Simulation summary

| compound | space group | functional | remark | magnetic moment [μB/formula unit] |
|---|---|---|---|---|
| Co6AlSi | No. 123 | r2SCAN | - | 9.03 |
| Ti5Al3Bi | No. 139 | r2SCAN | - | 0.00 |
| LaGaSe2 | No. 63 | r2SCAN | - | 0.00 |
| Y3Mg2Cu3 | No. 63 | r2SCAN | the magnetic order is undecided | 0.5 |
| PdCo | No. 166 | revTPSS | not the ground state | 0.00 |
| LiScCo2Sn2 | No. 164 | r2SCAN | - | 0.00 |
| Pu2PCl2 | No. 166 | r²SCAN+rVV10 | - | 0.00 |
| Be12Sb4O21 | No. 36 | r2SCAN | - | 0.00 |
| Ta2Cr4C3As3 | No. 15 | r2SCAN | - | 0.00 |
| La2FeS4 | I-4m2 | r²SCAN+rVV10 | - | 0.00 |
| MnMo3 | R-3m | PBE | - | 0.00 |
| BaPbVO4 | No. 63 | optPBE-vdW | another spin order may be lower | 0.87 |
| Ba2UPuO6 | I4/m | r²SCAN+U | - | 6.0 |
| SrPbRu2O6 | No. 121 | RPBE | another spin order may be lower | 3.59 |
| Nb3CrSe6 | P6322 | PBEsol | - | 3.02 |
| CuMn2Se4 | No. 227 | r2SCAN | - | 7.0 |